First-principles data

Within PBEsol, harmonic, orthorhombic zirconium monogermanide (ZrGe) (Cmcm) (element: Ge) is found to have a top-to-bottom frequency ratio of the lowest-lying gap in the PBEsol phonon spectrum (1 when there is no gap) of 1, a PBEsol zero-point energy of 32.7 meV/atom, a vibrational contribution to the entropy at T = 298 K from DFT-PBEsol of 63.0 J/(mol K), an average Ge vibrational frequency (PBEsol) of 185 1/cm, a mean force constant of Ge (PBEsol) of 162 N/m and a Ge RMS thermal displacement per Cartesian direction at 0 K from PBEsol of 0.0383 Å.

tetragonal LaMg2Si2 (I4/mmm) (element: La) was studied in PBEsol, harmonic, where its top-to-bottom frequency ratio of the lowest-lying gap in the PBEsol phonon spectrum (1 when there is no gap) equals 1.18, its PBEsol zero-point energy equals 38.4 meV/atom, its vibrational contribution to the entropy at T = 298 K from DFT-PBEsol equals 143.5 J/(mol K), its average La vibrational frequency (PBEsol) equals 99 1/cm, its mean force constant of La (PBEsol) equals 86 N/m and its La RMS thermal displacement per Cartesian direction at 0 K from PBEsol equals 0.0362 Å.

HfTiOs2 (P4/mmm) was studied in PBEsol, harmonic, where its top-to-bottom frequency ratio of the lowest-lying gap in the PBEsol phonon spectrum (1 when there is no gap) equals 1, its PBEsol zero-point energy equals 32.7 meV/atom, its vibrational contribution to the entropy at T = 298 K from DFT-PBEsol equals 126.0 J/(mol K) and its harmonic C_v(298 K) from PBEsol equals 93.6 J/(mol K).

YbIrH3 (Pm-3m) (element: Ir) was studied in PBEsol, harmonic, where its top-to-bottom frequency ratio of the lowest-lying gap in the PBEsol phonon spectrum (1 when there is no gap) equals 3.46, its PBEsol zero-point energy equals 104.3 meV/atom, its vibrational contribution to the entropy at T = 298 K from DFT-PBEsol equals 104.0 J/(mol K), its ω_tilt of the octahedra (PBEsol, negative if imaginary) equals 499 1/cm, its average Ir vibrational frequency (PBEsol) equals 105 1/cm and its mean force constant of Ir (PBEsol) equals 173 N/m.

Cs2LaReO6 (Fm-3m) was studied in PBEsol, harmonic, where its top-to-bottom frequency ratio of the lowest-lying gap in the PBEsol phonon spectrum (1 when there is no gap) equals 1.17, its PBEsol zero-point energy equals 51.7 meV/atom, its vibrational contribution to the entropy at T = 298 K from DFT-PBEsol equals 270 J/(mol K) and its harmonic C_v(298 K) from PBEsol equals 208 J/(mol K).

Within PBEsol, harmonic, orthorhombic NaAlSeS (Ima2) (element: Na) is found to have a top-to-bottom frequency ratio of the lowest-lying gap in the PBEsol phonon spectrum (1 when there is no gap) of 1.1, a PBEsol zero-point energy of 36.5 meV/atom, a vibrational contribution to the entropy at T = 298 K from DFT-PBEsol of 130.8 J/(mol K), an average Na vibrational frequency (PBEsol) of 115 1/cm, a mean force constant of Na (PBEsol) of 21 N/m and a Na RMS thermal displacement per Cartesian direction at 0 K from PBEsol of 0.0871 Å.

tetragonal CsLi2TaS4 (I-42m) (element: Li) was studied in PBEsol, harmonic, where its top-to-bottom frequency ratio of the lowest-lying gap in the PBEsol phonon spectrum (1 when there is no gap) equals 1.35, its PBEsol zero-point energy equals 35.3 meV/atom, its vibrational contribution to the entropy at T = 298 K from DFT-PBEsol equals 272.8 J/(mol K), its harmonic C_v(298 K) from PBEsol equals 182.4 J/(mol K), its average Li vibrational frequency (PBEsol) equals 215 1/cm and its Li RMS thermal displacement per Cartesian direction at 298 K from PBEsol equals 0.204 Å.

trigonal Li7Si2 (P-3m1) was studied in PBEsol, harmonic, where its top-to-bottom frequency ratio of the lowest-lying gap in the PBEsol phonon spectrum (1 when there is no gap) equals 1, its PBEsol zero-point energy equals 53.8 meV/atom and its vibrational contribution to the entropy at T = 298 K from DFT-PBEsol equals 189.0 J/(mol K).

Within PBEsol, harmonic, trigonal Li5NiCuSi2 (P3m1) is found to have a top-to-bottom frequency ratio of the lowest-lying gap in the PBEsol phonon spectrum (1 when there is no gap) of 1.04, a PBEsol zero-point energy of 53.5 meV/atom and a vibrational contribution to the entropy at T = 298 K from DFT-PBEsol of 199.8 J/(mol K).

NaInTe2 (I4/mcm) (element: Na) was studied in PBEsol, harmonic, where its top-to-bottom frequency ratio of the lowest-lying gap in the PBEsol phonon spectrum (1 when there is no gap) equals 1, its PBEsol zero-point energy equals 17.4 meV/atom, its vibrational contribution to the entropy at T = 298 K from DFT-PBEsol equals 194.4 J/(mol K), its harmonic C_v(298 K) from PBEsol equals 97.6 J/(mol K), its average Na vibrational frequency (PBEsol) equals 89 1/cm and its Na RMS thermal displacement per Cartesian direction at 298 K from PBEsol equals 0.243 Å.

Within PBEsol, harmonic, Li2TaP2 (P-3m1) is found to have a top-to-bottom frequency ratio of the lowest-lying gap in the PBEsol phonon spectrum (1 when there is no gap) of 1.63, a PBEsol zero-point energy of 53.2 meV/atom and a vibrational contribution to the entropy at T = 298 K from DFT-PBEsol of 121.0 J/(mol K).

rhombohedral TlInPb2 (R-3m) was studied in PBEsol, harmonic, where its top-to-bottom frequency ratio of the lowest-lying gap in the PBEsol phonon spectrum (1 when there is no gap) equals 1, its PBEsol zero-point energy equals 9.8 meV/atom and its vibrational contribution to the entropy at T = 298 K from DFT-PBEsol equals 244.4 J/(mol K).

cubic Mg2OsH6 (Fm-3m) (element: H) was studied in PBEsol, harmonic, where its top-to-bottom frequency ratio of the lowest-lying gap in the PBEsol phonon spectrum (1 when there is no gap) equals 1.42, its PBEsol zero-point energy equals 147.5 meV/atom, its vibrational contribution to the entropy at T = 298 K from DFT-PBEsol equals 114.3 J/(mol K), its harmonic C_v(298 K) from PBEsol equals 115.2 J/(mol K), its average H vibrational frequency (PBEsol) equals 1093 1/cm and its H RMS thermal displacement per Cartesian direction at 298 K from PBEsol equals 0.170 Å.

Within PBEsol, harmonic, ThCr2Si2-type HoIr2Si2 is found to have a top-to-bottom frequency ratio of the lowest-lying gap in the PBEsol phonon spectrum (1 when there is no gap) of 1.78, a PBEsol zero-point energy of 41.4 meV/atom, a vibrational contribution to the entropy at T = 298 K from DFT-PBEsol of 147.5 J/(mol K) and a harmonic C_v(298 K) from PBEsol of 110.5 J/(mol K).

tetragonal SmSbTe (I4/mmm) was studied in PBEsol, harmonic, where its top-to-bottom frequency ratio of the lowest-lying gap in the PBEsol phonon spectrum (1 when there is no gap) equals 1, its PBEsol zero-point energy equals 19.4 meV/atom, its vibrational contribution to the entropy at T = 298 K from DFT-PBEsol equals 130.5 J/(mol K) and its harmonic C_v(298 K) from PBEsol equals 73.2 J/(mol K).

trigonal PbGeTeO6 (P312) was studied in PBEsol, harmonic, where its top-to-bottom frequency ratio of the lowest-lying gap in the PBEsol phonon spectrum (1 when there is no gap) equals 1.03, its PBEsol zero-point energy equals 67.4 meV/atom and its vibrational contribution to the entropy at T = 298 K from DFT-PBEsol equals 188.1 J/(mol K).